Calculated properties

With r2SCAN, we obtain for GdOs₂Al₂B (space group P4/mmm) a total spin moment of 7.21 μB per formula unit.
With r2SCAN, we obtain for MnNi₄P (space group Cmcm) a net magnetic moment of 4.75 μB/formula unit.
With r2SCAN, we obtain for YCuTe₂ (space group P3m1) a net moment per formula unit of 0.00 μB.
Calculations on Ni₆Zn₅Al (space group C2/m) with r2SCAN yield a total spin moment of 0.00 μB per formula unit.
Calculations on CoPtAl (space group Cmcm) with r2SCAN yield a net magnetic moment of 0.00 μB per formula unit.
Calculations on Cd₅(BO₃)₃Cl (space group Cm) with r2SCAN yield a total magnetic moment per formula unit of 0.00 μB.
With r2SCAN, we obtain for MgNb₂O₄ (space group Pnnm) a net moment of 0.00 μB/formula unit.
With r2SCAN, we obtain for AcB₂C₂ (space group P4/mbm) a total magnetic moment per formula unit of 0.00 μB.
Calculations on RbZnScTe₃ (space group Cmcm) with r²SCAN+rVV10 yield a magnetic moment of 0.00 μB/formula unit.
Calculations on Lu₂CdSe₄ (space group Fd-3m) with r²SCAN+rVV10 yield a total magnetic moment of 0.00 μB per formula unit.
Calculations on K₆Ag₆BrF₂₃ (space group Cm) with r2SCAN yield a net magnetic moment of 0.00 μB per formula unit.
With rev-vdW-DF2, we obtain for NiAs-type manganese arsenide a net moment of 2.7 μB/formula unit.
With r2SCAN, we obtain for CsKSrBr₄ (space group Imma) a total spin moment of 0.00 μB/formula unit.
With PBE, we obtain for NiCl₂ (nickel chloride) (space group Fd-3m) a total magnetic moment per formula unit of 2.00 μB.
With r²SCAN+U, we obtain for Co₂F₇ (space group C222₁) a magnetic moment of 0.00 μB/formula unit.
Calculations on AuBe5-type ZrNi₅ with rVV10 yield a magnetic moment of 0.5 μB per formula unit.